Formula, Symmetry, Case, Method, Remark, Result
cubic Si(100)/tetragonal BiOF(001), -, -, r2SCAN+rVV10, -, minimum interfacial distance 1.83 Å; interface dipole Δ 1.79 eV
GeO5Sc2, "C2/c, no. 15", "V_{Sc}^{0} defect, site 8f at 0.15 0.35 0.94, Sc-rich", r2SCAN, -, formation energy before geometry optimization 15.81 eV; variation of the total magnetic moment 1 Bohr magnetons
δ-AuSn, "P63/mmc, no. 194", (10-11) surface plane, r2SCAN, -, surface energy σ 0.65 J/m2
Al2BaSe2Te2, "Cccm, no. 66", -, r2SCAN+rVV10, without LO-TO splitting, highest phonon wavenumber at q = 0 (without LO–TO splitting) 404 cm^-1